Computed values

Li2Mn2GeAs in P4mm, double counting: fixed, bands: r2scan, kelvin: 600, wavelength: 5000
functional: r2SCAN+DMFT at 600 K with no U on the anions and a fixed double counting, paramagnetic, from the conductivity under 0.5 eV
plasma energy of the conductivity under 0.5 eV by DMFT: 2.58 eV